- calcium carbide (space group Pnma): r²SCAN unit cell volume (Z = 4) 192.8 Å³
- Ga (space group Cmce): r²SCAN unit cell volume 154.9 Å³, number of atoms in the cell 8, volume per atom 19.36 Å³
- Bi2ThO5 (space group R-3m): r²SCAN unit cell volume (hexagonal axes) 362.6 Å³, number of formula units Z 3, volume per atom 15.11 Å³
- beryllium telluride (space group F-43m): r²SCAN unit cell volume 182.0 Å³, number of atoms in the cell 8
- GeB2O5 (space group P-42_1m): GGA-PBE unit cell volume (Z = 2) 282.1 Å³
- Pb3Hg2Se5 (space group R3m): GGA-PBEsol unit cell volume (hexagonal axes, 30 atoms) 1023 Å³
- Zr3IrAu2Zn3 (space group P-62m): r²SCAN unit cell volume 157.9 Å³, number of atoms in the cell 9
- δ-titanium nitride: LDA unit cell volume (Z = 4) 72.73 Å³, volume per atom 9.091 Å³